CaSn4Te5 (#139) by r²SCAN+SOC (remark: The undoped crystal's own electrons and holes change the coefficient by 10 μV/K or more up to 10¹⁹ per cm³ at 600 K and up to 10¹⁹ at 900 K, and the second set's often at heavier doping and lower temperature too. Those values hang on the gap, and on giving electrons and holes the same relaxation time. r2SCAN usually makes a gap too narrow. HSE06 gives these bands a gap of 0.32 eV) -> intrinsic charge-carrier density (ni, 300 K) 6.9e+16 cm⁻³, intrinsic charge-carrier density (ni, 600 K) 2e+18 cm⁻³, intrinsic charge-carrier density (ni, 900 K) 1.1e+19 cm⁻³
Na2CuAs (#63) by HSE06+SOC -> intrinsic charge-carrier density (ni, 600 K) 1.8e+14 cm⁻³, intrinsic charge-carrier density (ni, 900 K) 2.5e+16 cm⁻³
BaTe2 (#62) by HSE06+SOC -> intrinsic charge-carrier density (ni, 600 K) 9.1e+16 cm⁻³, intrinsic charge-carrier density (ni, 900 K) 2.1e+18 cm⁻³
AgIn2AsTe2 (I-4m2) by r²SCAN+SOC (remark: The undoped crystal's own electrons and holes change the coefficient by 10 μV/K or more up to 10¹⁹ per cm³ at 300 K, up to 10¹⁹ at 600 K and up to 10²⁰ at 900 K, and the second set's often at heavier doping and lower temperature too. Those values, of which some even have their sign reversed, hang on the gap, and on giving electrons and holes the same relaxation time. r2SCAN usually makes a gap too narrow. HSE06 gives these bands a gap of 0.34 eV) -> intrinsic charge-carrier density (ni, 300 K) 3.2e+17 cm⁻³, intrinsic charge-carrier density (ni, 600 K) 2e+18 cm⁻³, intrinsic charge-carrier density (ni, 900 K) 6e+18 cm⁻³
SnSb2Te4 (#166) by HSE06+SOC -> intrinsic charge-carrier density (ni, 300 K) 7.2e+16 cm⁻³, intrinsic charge-carrier density (ni, 600 K) 1.8e+18 cm⁻³, intrinsic charge-carrier density (ni, 900 K) 9.7e+18 cm⁻³
K2Sn2S5 (C2/c) by r²SCAN+SOC -> intrinsic charge-carrier density (ni, 900 K) 1.7e+15 cm⁻³
Ag2CdSnS4 (#121) by r²SCAN+SOC (remark: The undoped crystal's own electrons and holes change the coefficient by 10 μV/K or more up to 10¹⁸ per cm³ at 600 K and up to 10¹⁹ at 900 K, and the second set's often at heavier doping and lower temperature too. Those values, of which some even have their sign reversed, hang on the gap, and on giving electrons and holes the same relaxation time. r2SCAN usually makes a gap too narrow. HSE06 gives these bands a gap of 1.31 eV) -> intrinsic charge-carrier density (ni, 600 K) 5.4e+16 cm⁻³, intrinsic charge-carrier density (ni, 900 K) 9.2e+17 cm⁻³
AgCuGa2Se4 (#82) by r²SCAN+SOC (remark: The undoped crystal's own electrons and holes change the coefficient by 10 μV/K or more up to 10¹⁸ per cm³ at 600 K and up to 10¹⁹ at 900 K, and the second set's often at heavier doping and lower temperature too. Those values, of which some even have their sign reversed, hang on the gap, and on giving electrons and holes the same relaxation time. r2SCAN usually makes a gap too narrow. HSE06 gives these bands a gap of 1.28 eV) -> intrinsic charge-carrier density (ni, 300 K) 7.8e+13 cm⁻³, intrinsic charge-carrier density (ni, 600 K) 6.4e+16 cm⁻³, intrinsic charge-carrier density (ni, 900 K) 8.9e+17 cm⁻³
BaMgAs2 (#42) by HSE06+SOC -> intrinsic charge-carrier density (ni, 300 K) 5.8e+17 cm⁻³, intrinsic charge-carrier density (ni, 600 K) 5.3e+18 cm⁻³, intrinsic charge-carrier density (ni, 900 K) 1.9e+19 cm⁻³
CaAuScSe3 (#11) by r²SCAN+SOC (remark: The undoped crystal's own electrons and holes change the coefficient by 10 μV/K or more up to 10¹⁹ per cm³ at 300 K, up to 10²⁰ at 600 K and up to 10²⁰ at 900 K, and the second set's often at heavier doping and lower temperature too. Those values hang on the gap, and on giving electrons and holes the same relaxation time. r2SCAN usually makes a gap too narrow. HSE06 gives these bands a gap of 0.18 eV) -> intrinsic charge-carrier density (ni, 300 K) 1.5e+19 cm⁻³, intrinsic charge-carrier density (ni, 600 K) 5e+19 cm⁻³, intrinsic charge-carrier density (ni, 900 K) 9.1e+19 cm⁻³
Ba2CaGa2P4 (#12) by HSE06+SOC -> intrinsic charge-carrier density (ni, 600 K) 2.5e+16 cm⁻³, intrinsic charge-carrier density (ni, 900 K) 7.8e+17 cm⁻³
α-Zr2N2S by r²SCAN+SOC (remark: The undoped crystal's own electrons and holes change the coefficient by 10 μV/K or more up to 10¹⁸ per cm³ at 900 K, and the second set's often at heavier doping and lower temperature too. Those values hang on the gap, and on giving electrons and holes the same relaxation time. r2SCAN usually makes a gap too narrow. HSE06 gives these bands a gap of 1.42 eV) -> intrinsic charge-carrier density (ni, 600 K) 6.3e+15 cm⁻³, intrinsic charge-carrier density (ni, 900 K) 2.2e+17 cm⁻³